monoclinic Cu₂Al₂Se₃S (space group C2, No. 5) was studied in r2SCAN+rVV10, where its conventional cell volume (16 atoms) equals 328.2 Å³.

Within DFT-PBEsol, Zr4AlAs (space group P4/mcc) is found to have a cell volume (12 atoms) of 236.4 Å³.

Within DFT (r2SCAN), Mg16ZnAl12 (space group I-43m) is found to have a cell volume of 1133 Å³ and a number of atoms in the cell of 58.

Within r2SCAN+rVV10, K7Si3C32F21 (space group P3) is found to have a cell volume (63 atoms) of 807.0 Å³.

Within PET-OMAD-S+D3(BJ) (machine-learned potential), monoclinic Al₂SSe₂ (space group Cc, No. 9) is found to have a cell volume of 446.8 Å³, a number of formula units Z of 4 and a volume per atom of 22.34 Å³.

Within SCAN+rVV10, hexagonal TiNbAlC (titanium niobium aluminum carbide) (space group P6₃mc, No. 186) is found to have a unit cell volume of 112.3 Å³ and a number of formula units Z of 2.

Within PET-OMAD-S (machine-learned potential), cubic Al₃InSb₄ (aluminum indium antimonide) (space group P4̄3m, No. 215) is found to have a unit cell volume (8 atoms) of 242.7 Å³ and a volume per atom of 30.34 Å³.

monoclinic La-Ag-Al compound La₃Ag₂Al₄ (space group C2/m, No. 12) was studied in DFT (r2SCAN), where its unit-cell volume equals 440.3 Å³, its number of formula units Z equals 2 and its volume per atom equals 24.46 Å³.

Within PET-OMat-S (machine-learned potential), SrFe2Sb2 (space group P-3m1) is found to have a unit cell volume of 120.7 Å³, a number of formula units Z of 1 and a volume per atom of 24.13 Å³.

orthorhombic MgCdZn₂O₄ (magnesium cadmium zinc oxide) (space group Ima2, No. 46) was studied in PBEsol+D3, where its unit cell volume (32 atoms) equals 424.0 Å³.

Within DFT-PBEsol, hexagonal Sr-Ga-Sn compound SrGaSn (space group P6₃/mmc, No. 194) is found to have a unit cell volume of 328.8 Å³ and a number of formula units Z of 4.

Within DFT-PBEsol, orthorhombic Al₂InGaTe₄ (aluminum indium gallium telluride) (space group I222, No. 23) is found to have a unit cell volume of 436.8 Å³ and a number of atoms in the cell of 16.

monoclinic Nb₂Ti₃Si₄ (niobium titanium silicide) (space group P2₁/c, No. 14) was studied in DFT-PBEsol, where its cell volume V equals 267.0 Å³, its number of atoms in the cell equals 18 and its volume per atom equals 14.83 Å³.

LiFeO3 (space group R-3) was studied in hybrid DFT (HSE06), where its cell volume (hexagonal axes) equals 281.5 Å³ and its number of formula units Z equals 6.

Within DFT (r2SCAN), trigonal Cd₃Hg₃S₄Te₂ (space group P3m1, No. 156) is found to have a volume of the unit cell (12 atoms) of 344.4 Å³.

Within DFT-PBEsol, trigonal GaAlN₂ (gallium aluminum nitride) (space group P3m1, No. 156) is found to have a unit cell volume of 43.70 Å³, a number of formula units Z of 1 and a volume per atom of 10.92 Å³.

Within DFT (LDA), trigonal GaB₂NSb₂ (space group P3m1, No. 156) is found to have a cell volume of 93.62 Å³ and a number of formula units Z of 1.

trigonal SrCaSi₄ (strontium calcium silicide) (space group P3̄m1, No. 164) was studied in r2SCAN-L, where its cell volume equals 133.6 Å³, its number of atoms in the cell equals 6 and its volume per atom equals 22.26 Å³.

Within DFT (r2SCAN), tetragonal Zr-Rh-Zn compound Zr₅Rh₄Zn (space group P4/mmm, No. 123) is found to have a cell volume of 177.8 Å³ and a number of atoms in the cell of 10.

tetragonal Mg-Mo-Ir compound MgMoIr₂ (space group P4/mmm, No. 123) was studied in hybrid DFT (HSE06), where its unit cell volume equals 58.79 Å³ and its number of formula units Z equals 1.

Within r2SCAN+rVV10, orthorhombic BiScSnO₅ (bismuth scandium tin oxide) (space group Pna2₁, No. 33) is found to have a unit cell volume (32 atoms) of 409.3 Å³.

Within PBE+D3(BJ), MnNbS4 (space group P-6m2) (remark: not the ground state) is found to have a unit cell volume (6 atoms) of 102.2 Å³ and a volume per atom of 17.04 Å³.

Within BEEF-vdW, orthorhombic TiV₂Si₆ (titanium vanadium silicide) (space group C222, No. 21) is found to have a unit cell volume of 235.9 Å³ and a number of atoms in the cell of 18.

cubic Hf-Pt-Zn compound HfPtZn₂ (space group F4̄3m, No. 216) was studied in TM, where its unit cell volume equals 248.6 Å³ and its number of atoms in the cell equals 16.

monoclinic C₄H₁₀Cu₂I₂N₂ (space group C2/c, No. 15) was studied in r2SCAN+rVV10, where its cell volume V equals 914.4 Å³ and its number of atoms in the cell equals 80.

Within DFT (r2SCAN), tetragonal Ti-Mo-Sn compound Ti₂MoSn (space group P4/mmm, No. 123) is found to have a cell volume V of 68.98 Å³ and a number of formula units Z of 1.

Within DFT (r2SCAN), trigonal RbLiCdO₂ (rubidium lithium cadmium oxide) (space group P3m1, No. 156) is found to have a unit-cell volume of 77.55 Å³, a number of formula units Z of 1 and a volume per atom of 15.51 Å³.

Within DFT (r2SCAN), rhombohedral BaCaTi₂O₆ (barium calcium titanium oxide) (space group R3, No. 146) is found to have a cell volume V (hexagonal axes) of 368.4 Å³ and a number of formula units Z of 3.

Within r2SCAN+rVV10, Co2NiCuAl4 (space group Amm2) is found to have a unit-cell volume (16 atoms) of 187.2 Å³.

Within DFT-PBE, orthorhombic ZrHf₃Si₄ (zirconium hafnium silicide) (space group Pmm2, No. 25) is found to have a unit cell volume of 143.1 Å³ and a number of atoms in the cell of 8.

Within r2SCAN+rVV10, Na2Pb2S3 (space group I213) is found to have a unit cell volume (28 atoms) of 674.2 Å³.

Within DFT-PBEsol, tetragonal Ba-Sr-Zn compound Ba₂SrZn (space group P4mm, No. 99) is found to have a unit cell volume of 170.3 Å³, a number of atoms in the cell of 4 and a volume per atom of 42.58 Å³.